Calculations on Si on Hf's site next to interstitial Cu in monoclinic HfO2 [P21/c] with DFT-HSE06 yield a triple donor level (3+/2+) above Ev of 0.65 eV, a triple donor level (3+/2+) below Ec of 5.04 eV, a double donor level (2+/1+) above Ev of 2.54 eV, a double donor level (2+/1+) below Ec of 3.15 eV, a donor level (1+/0) above Ev of 4.12 eV and a donor level (1+/0) below Ec of 1.57 eV.
With DFT-r2SCAN, we obtain for LaRh2Cu3 [P6/mmm] an E_f of -0.3 eV atom⁻¹.
Calculations on Sc2IrSi [P21/m] with DFT-r2SCAN yield an electron occupation of the 3d subshell per scandium atom of 1.9, a centroid of the occupied Sc 3d PDOS (EF = 0) of -2.11 eV, an electron occupation of the 5d subshell per iridium atom of 8.1, a centroid of the occupied Ir 5d PDOS (EF = 0) of -2.91 eV, an electron occupation of the 3p subshell per silicon atom of 3.2 and a centroid of the occupied Si 3p PDOS (EF = 0) of -3.05 eV.
With r2SCAN+rVV10 with HSE06 band edges, we obtain for Cl(S) in BiAgP2S6 [P-1, triclinic] (most favourable growth environment for this defect, position 2i, (x, y, z) = (0.18, 0.82, 0.08)) a defect formation energy at the valence band maximum (q = +1) of -0.44 eV and a defect formation energy at the valence band maximum (q = -1) of 2.54 eV.